Calculated properties

r2SCAN+rVV10 run on CsPb3(B3O6)(SO4)2 in No. 156 finished: magnetic moment = 0.00 μB per formula unit
r2SCAN run on Ca2Rh12Si7 in P-6 finished: net moment per formula unit = 0.00 μB
PBE run on L12 TaCo3 in Pm-3m finished: magnetic moment per formula unit = 0.00 μB
r2SCAN+rVV10 run on TlNbOF4 in No. 40 finished: magnetic moment = 0.00 μB per formula unit
PBE run on La5Tl3I in No. 193 finished: net moment = 0.00 μB/formula unit
r2SCAN+rVV10 run on CsCoPdF5 in No. 74 finished: net magnetic moment = 3.00 μB/formula unit
PBEsol+SOC run on Fe3GaZn2 in No. 123 (remark: doubtful; another spin order may be lower) finished: total spin moment = 5.88 μB/formula unit
r2SCAN run on RbPd(SO4)2 in No. 2 finished: total spin moment = 1.00 μB per formula unit
HSE06+D3 run on chalcopyrite cadmium germanium arsenide finished: magnetic moment = 0.00 μB/formula unit
r2SCAN+D4 run on Bi2PtTe4 in No. 166 finished: net magnetic moment = 0.00 μB per formula unit
r2SCAN+rVV10 run on Ca5In2As6 in Pbam finished: total magnetic moment = 0.00 μB/formula unit
WC run on FeTi2Ge2 in No. 127 (remark: other calculations of this phase find no net moment) finished: total spin moment = 1.05 μB per formula unit
r2SCAN+rVV10 run on CeThO4 in No. 141 finished: net magnetic moment = 0.00 μB/formula unit
r2SCAN run on Ac2IrO6 in No. 14 finished: magnetic moment per formula unit = 0.00 μB
vdW-DF-cx run on Mg4Sc4CoNi in No. 65 finished: magnetic moment = 0.36 μB per formula unit
r2SCAN+rVV10 run on Pd4SbAs in No. 36 finished: total magnetic moment = 0.00 μB/formula unit
HSE06 run on Co3AgC in No. 221 (remark: another spin order may be lower) finished: total spin moment = 5.95 μB/formula unit
PBEsol run on MgZr2N3 in No. 15 finished: magnetic moment = 0.00 μB per formula unit
r2SCAN+U run on manganese(II) oxide (MnO) in No. 66 finished: magnetic moment = 0.00 μB/formula unit
r2SCAN run on CaNiRu2B2 in No. 74 finished: magnetic moment = 0.00 μB/formula unit
r2SCAN run on AgBBr4 in No. 82 finished: total spin moment = 0.00 μB per formula unit
r2SCAN+rVV10 run on sodium metavanadate (NaVO3) in No. 99 finished: magnetic moment = 0.00 μB per formula unit
r2SCAN run on SrCa3Si4 in No. 25 finished: net moment = 0.00 μB/formula unit
r2SCAN+U run on triclinic nickel metavanadate (remark: the magnetic order is undecided) finished: magnetic moment = 2.00 μB per formula unit
r2SCAN run on LuMgCrS4 in No. 74 finished: net moment per formula unit = 0.00 μB
WC run on FePdNi in No. 107 finished: net moment = 3.78 μB/formula unit
r2SCAN run on VCo in Fd-3m finished: magnetic moment = 1.75 μB per formula unit
r2SCAN run on HfAl12 in No. 176 finished: net magnetic moment = 0.00 μB per formula unit
HSE06 run on K2Pb2O3 in No. 199 finished: magnetic moment per formula unit = 0.00 μB
MS1 run on Fe5Pb in P4/mmm (remark: another spin order may be lower) finished: net magnetic moment = 13.47 μB per formula unit
r2SCAN run on U2TaC3 in No. 166 finished: total magnetization per formula unit = 0.00 Bohr magnetons
r2SCAN+rVV10 run on ZrOSe in No. 166 finished: total spin moment = 0.00 μB per formula unit